PBEsol run on hexagonal HfZr3Nb4N8 (hafnium zirconium niobium nitride) (P-6m2, hexagonal) finished: unit cell volume = 176.2 Å³, number of formula units Z = 1
PBE run on Nb4C2PS (P-6m2) finished: volume of the conventional unit cell = 109.9 Å³, number of formula units Z = 1, volume per atom = 13.74 Å³